{"compound": "ZrTi4Rh", "space_group": "#12", "method": "r2SCAN meta-GGA", "unit-cell volume (12 atoms) [Å³]": 207.7}